HSE06 predicts that a vacant strontium site in Sr2YAlTe5 (Cmc21, No. 36) (on the 4a site, fractional coordinates 0, 0.12, 0) (remark: further charges may be stable) has a (2+/0) CTL above the VBM of 0.21 eV, a (2+/0) CTL below the CBM of 1.55 eV, a (0/2-) CTL above the VBM of 0.49 eV and a (0/2-) CTL below the CBM of 1.28 eV.

r²SCAN with HSE06 band edges predicts that hydrogen at an interstitial site in BaAu2P4 (Fddd, No. 70) (remark: further charges may be stable) has a (+/-) CTL above the VBM of 0.67 eV and a (+/-) CTL below the CBM of 0.01 eV.

r²SCAN with HSE06 band edges gives a magnesium-on-copper substitution in Sr2CuGaO3S (P4/nmm, No. 129) a (+/0) CTL above the VBM of 2.04 eV and a (+/0) CTL below the CBM of 0.02 eV.

r²SCAN with HSE06 band edges gives a fluorine-on-oxygen substitution in rhombohedral barium titanium oxide (R3m, No. 160) (remark: further charges may be stable) a (+/0) CTL above the VBM of 3.52 eV.

HSE06 gives a pair made of a germanium-on-zirconium substitution and a gallium-on-zirconium substitution in monoclinic zirconium oxide (P21/c, No. 14) (remark: the host may rearrange around Ga_Zr–Ge_Zr(+1); the host may rearrange around Ga_Zr–Ge_Zr(+2); a level of Ga_Zr–Ge_Zr may be missing) a (2+/+) CTL above the VBM of 0.37 eV and a (2+/+) CTL below the CBM of 4.83 eV.

r²SCAN with HSE06 band edges predicts that Nb on Hf's site in HfZr3O8 (P1) has a (0/-) CTL above the VBM of 4.22 eV.

r²SCAN with HSE06 band edges predicts that an aluminum-on-carbon substitution in B4C (tetraboron carbide) (Cm, No. 8) (on the 2a site, fractional coordinates 0.82, 0, 0.7) has a (+/0) CTL above the VBM of 2.16 eV and a (+/0) CTL below the CBM of 1.64 eV.

HSE06 predicts that a lead-on-bismuth substitution in Bi2O2(SO4) (C2/c, No. 15) has a (+/-) CTL above the VBM of 0.88 eV and a (+/-) CTL below the CBM of 3.16 eV.

HSE06 gives a phosphorus-on-oxygen substitution in a-Sn33.33O66.67 (site-averaged) (remark: this method failed its lab check; a learned potential made the glass; only 1 of 6 sites gave a value) a (+/0) CTL above the VBM of 3.21 eV, a (+/0) CTL below the CBM of -0.80 eV, a (0/-) CTL above the VBM of 3.07 eV and a (0/-) CTL below the CBM of -0.66 eV.

r²SCAN with HSE06 band edges gives interstitial H in beta-La2WO6 (P212121) a (+/-) CTL above the VBM of 3.55 eV and a (+/-) CTL below the CBM of 1.19 eV.

r²SCAN with HSE06 band edges predicts that interstitial H in Sr2BN2F (Pnma) has a (+/-) CTL above the VBM of 2.19 eV and a (+/-) CTL below the CBM of 1.55 eV.

HSE06 predicts that a silicon-on-arsenic substitution in BaGe2As2 (P42mc, No. 105) has a (0/-) CTL above the VBM of 0.17 eV and a (0/-) CTL below the CBM of 0.53 eV.